First-principles data

r2SCAN+rVV10 gives Y₆Bi₂As₃Te (C2/m, no. 12) an elastic constant (C46) of -9.3 GPa.
HSE06 hybrid DFT predicts that the (001) surface of SrZnCr(PO4)2 (P-1) (ending in Sr over O, from the bulk band edges) has a surface ionization energy of 4.06 eV.
r2SCAN+rVV10 predicts that scandium thiophosphate (P1̄, no. 2) has a shear modulus of 15 GPa and a Young's modulus of 37 GPa.
r2SCAN+rVV10 with HSE06 band edges predicts that a Ba monovacancy (V_{Ba}) in Ba₂MgBiSb (Cmc2₁, no. 36) (4a site (0, 0.03, 0), most favorable growth conditions for the defect) has a formation energy with Fermi level in mid gap of 1.87 eV.
r2SCAN meta-GGA gives the (001) surface plane of Ca₂La₂O₅ (Cmce, no. 64) a surface energy of 1.11 J/m2.
r2SCAN meta-GGA gives Ba₂PdPt₄In₃ (P4̄m2, no. 115) a permittivity at 633 nm (ε1) of -4.1 and a permittivity at 633 nm (ε2) of 13.
r2SCAN+rVV10 gives AgInTeSe (I2₁2₁2₁, no. 24) an electron density of states mass of 0.067 m_e, an effective density of conduction states at 300 K of 4.3e+17 per cm³, a distance to the next conduction band of 1.97 eV, a hole mass of 0.62 m_e, a hole density of states mass of 0.84 m_e and an effective density of valence states at 300 K of 1.9e+19 per cm³.
r2SCAN with HSE06 band edges gives apatite-type strontium fluorovanadate (remark: only lower bounds) a n type limit below conduction band of -0.04 eV.
r2SCAN meta-GGA gives WRhPt₄ (Pmmm, no. 47) a mean Bader basin volume (W) of 12.7 Å³, a mean Bader basin volume (Rh) of 13.8 Å³ and a mean Bader basin volume (Pt) of 15.9 Å³.
r2SCAN meta-GGA predicts that Ti₅Al₂ (C2/m, no. 12) has an elastic constant (C11) of 179 GPa, an elastic constant (C12) of 92.6 GPa, an elastic constant (C13) of 55.9 GPa, an elastic constant (C22) of 155 GPa, an elastic constant (C23) of 95.0 GPa and an elastic constant (C33) of 183 GPa.
r2SCAN meta-GGA gives Sr₂Pt₃Ga₄Al (P4̄m2, no. 115) a field gradient Vzz (Sr) of 3.19 ×10²¹ V/m², a field gradient's asymmetry (Sr) of 0.24, a quadrupole coupling size (Sr) of 23.5 MHz, a highest NQR line (Sr) of 3.91 MHz, a field gradient Vzz (Al) of -1.22 ×10²¹ V/m² and a field gradient's asymmetry (Al) of 0.00.
HSE06+BSE gives magnesium peroxide (Pnnm, no. 58) a binding energy of the lowest direct exciton of 2.822 eV and a refractive index at 589 nm with excitons of 1.715.
r2SCAN meta-GGA gives CoIr₂ (Pnma, no. 62) a states at the Fermi level per eV per atom of its element (Co 3d) of 1.08 and a states at the Fermi level per eV per atom of its element (Ir 5d) of 0.87.
Boltzmann equation in r2SCAN gives chalcopyrite BeSiAs₂ a share of the lattice thermal conductivity that is tunnelling between modes at 300 K by the Boltzmann equation in r2SCAN of 0.36 %, a ratio of the best direction's lattice thermal conductivity to the worst's at 300 K by the Boltzmann equation in r2SCAN of 1.01, a lattice thermal conductivity in its worst direction at 300 K by the Boltzmann equation in r2SCAN of 122.68 W/(m K), a mean width of the phonons, as a share of their frequency, at 300 K by the Boltzmann equation in r2SCAN of 0.21 % and a mean lattice thermal conductivity at 300 K by the Boltzmann equation in r2SCAN of 123.29 W/(m K).
HSE06 hybrid DFT gives Zr on Y's site in cubic Y2O3 (Ia-3) (site 8a at 0 0 0) (remark: further charges may be stable) a transition level above valence band (+1/0) of 5.04 eV, a transition level below conduction band (+1/0) of 0.61 eV, a transition level above valence band (0/-1) of 5.42 eV and a transition level below conduction band (0/-1) of 0.23 eV.
r2SCAN meta-GGA predicts that SrMg₉Cu₃ (C2/m, no. 12) has an elastic constant (C46) of 0.7 GPa.